Calculated properties

Formula; Space group; Method; Remark; Result
InPtMnTi; F4̄3m; rSCAN; "doubtful; another spin order may be lower"; magnetic moment 2.81 μB/formula unit
Mn₂SSe; P4mm; DFT (LDA); other calculations of this phase find no net moment; total magnetic moment per formula unit 2.43 μB
NbTaB₄; P6/mmm; DFT-r2SCAN; -; total magnetization per formula unit 0.00 μB
As4Se3S3; Pmc21; r2SCAN+rVV10; -; magnetic moment 0.00 μB/formula unit
ilmenite AgSbO₃; -; DFT-HSE06; -; magnetic moment 0.00 μB/formula unit
IrMnO₄; Cmmm; DFT-r2SCAN; -; total magnetization per formula unit 2.08 μB
CuLiSe; P4/nmm; DFT-HSE06; -; total magnetization per formula unit 0.00 μB
CuFeSb; C2/m; DFT-r2SCAN; -; total spin moment 0.00 μB/formula unit
IrMn₃; I4/mmm; DFT-r2SCAN; "doubtful; other calculations of this phase find no net moment"; magnetic moment 3.54 μB per formula unit
MgMn2O4; I41/amd; DFT-r2SCAN; -; net magnetic moment 0.00 μB per formula unit
Fe2P; P-62m; HSE06+D3; in its own antiferromagnetic order; magnetic moment 0.00 μB per formula unit
Zn4MnO5; Cm; r2SCAN+U; -; total magnetic moment 0.00 μB per formula unit